Simulation summary

At the r2SCAN level, Li3SmBi2S6 [C2/m] shows a volume of 22 Å³/atom.

According to r2SCAN, KZnNpO5 [C2/c] has a volume of 16 Å³/atom.

According to vdW-DF-cx, chalcopyrite zinc tin phosphide [No. 122] has a formation energy of -0.2 eV/atom. In experiments on ZnSnP2 (I-42d), the formation enthalpy is -86.6 kJ/mol.

At the r²SCAN+U level, LiMn<sub>2</sub>F<sub>7</sub> [No. 15] shows a magnetic moment of 0.8 μB/atom.